Hf2WVO8 (Cmmm)
functional: HSE06
remark: another spin order may be lower
net moment per formula unit: 3.0 μB

trigonal Cs2LiCrH6 (P-3m1)
functional: PBEsol+SOC
remark: other calculations of this phase find no net moment
net moment per formula unit: 3.0 μB

monoclinic AcHg2O (P21/m)
functional: r²SCAN
net moment per formula unit: 0.00 μB

orthorhombic CdPdIr2O6 (Cmmm)
functional: r²SCAN
remark: the magnetic order is undecided
net moment per formula unit: 0.00 μB

rhombohedral LiLuScTaO6 (R3)
functional: r²SCAN
net moment per formula unit: 0.00 μB

trigonal NaCrS2 (P-3m1)
functional: MGGAC
remark: other calculations of this phase find no net moment
net moment per formula unit: 3.00 μB

Ti5V8 (R-3m)
functional: r²SCAN
net moment per formula unit: 3.73 μB

hexagonal Co3Rh4Pt (P-6m2)
functional: r²SCAN
net moment per formula unit: 9.77 μB

Pd5Cd (C2/m)
functional: LDA
net moment per formula unit: 0.00 μB

C49 TiSi2 (Cmcm)
functional: r²SCAN
net moment per formula unit: 0.00 μB

Fe7InN2 (Fm-3m)
functional: r²SCAN
net moment per formula unit: 17.60 μB

Ti2Cr2AlGa11 (Fmm2)
functional: GGA-PBEsol
remark: another spin order may be lower
net moment per formula unit: 3.48 μB